Task: estimate the r2SCAN with HSE06 band edges result for an O antisite on the P site in Sr₃(BO₃)P (P6₃/mmc).
Answer: photoluminescence linewidth at room temperature for recombination of a valence-band hole with the defect in charge state 0 0.50 eV

Q: What does r2SCAN give for Ag₉Cu (P4/m)?
A: The electronic DOS in a window of about ±0.2 eV centered on the Fermi energy is 0.261 states/eV per atom.

Q: What does r2SCAN give for CaPd₃Si₂ (C2/m)?
A: The dNN(Pd–Si) is 2.37 Å and the dNN(Ca–Si) is 3.04 Å.

Q: What does r2SCAN give for RbNa₂VS₄ (I-42m)?
A: The r2SCAN band gap without spin-orbit coupling is 1.64 eV.

Task: estimate the r2SCAN result for VNi₆Zn (P4/mmm).
Answer: d ln μ/d ln V of the magnetic moment μ 2.93 and bulk modulus B 217 GPa

Q: What does Ziman's formula (on r2SCAN's electron-phonon coupling, with PBEsol's spin-orbit correction) give for Ta₂W₅ (I4/mmm) (spin-orbit: if heavy)?
A: The phonon-limited TCR at room temperature (r2SCAN, including any SOC correction) is 0.367 % per K.

Q: What does r2SCAN with spin–orbit coupling give for Fr5O6At (C2/m)?
A: The valence-band spin-splitting energy is 0.00 meV, the spin-splitting parameter α of the valence band is 0.00 eV Å, the spin splitting ΔCB is 0.00 meV and the conduction-band spin-splitting coefficient α is 0.00 eV Å.

Q: What does PBE0 give for C on N's site next to a vacancy of Al in wurtzite AlN (P63mc) (remark: C_N–v_Al(-4) may not be converged; C_N–v_Al can rearrange into a lower defect; v_Al can rearrange into a lower defect)?
A: The complex binding energy for C_N¹⁻ + V_Al³⁻ -> (C_N-V_Al)⁴⁻ (positive means attraction) is -1.99 eV.

Task: estimate the r2SCAN+rVV10 result for Cs2AgAlSb2 (Ibam).
Answer: Cs-site Vzz 1.25 ×10²¹ V/m², asymmetry parameter of the electric field gradient at Cs 0.95, Cs quadrupolar coupling magnitude 0.104 MHz, highest-frequency Cs NQR line 0.020 MHz, Ag-site Vzz 3.24 ×10²¹ V/m² and asymmetry parameter of the electric field gradient at Ag 0.00

Task: estimate the r2SCAN result for Fr₂Mg₃F₈ (C2/m).
Answer: energy above hull (E_hull) 48 meV per atom, density ρ 4.88 g/cm^3 and energy of formation including the spin-orbit interaction -3.501 eV/atom

Task: estimate the HSE06 with spin–orbit coupling result for an InₓGa₁₋ₓAs (x = 0.75)/In₀.₄₃₇₅Al₀.₀₆₂₅Ga₀.₅As₀.₈₇₅Sb₀.₁₂₅ heterostructure, (001) orientation, at the in-plane lattice constant of InP.
Answer: CBO (second layer − the first layer) 0.207 eV, VBO (first layer − the second layer) -0.0704 eV, calculated bandgap of the first layer 0.448 eV and calculated bandgap of the second layer 0.585 eV

Task: estimate the HSE06 result for Ni at the Si position in La₂Si₂O₇ glass (site-to-site average) (remark: this method missed its lab check; a learned potential made the glass).
Answer: vertical (Franck–Condon) -2 → -1 transition level above the VBM 0.77 eV, vertical transition level (-2 → -1), depth below the conduction band minimum 5.06 eV, vertical (Franck–Condon) -3 → -2 transition level above the VBM 2.84 eV and vertical transition level (-3 → -2), depth below the conduction band minimum 2.99 eV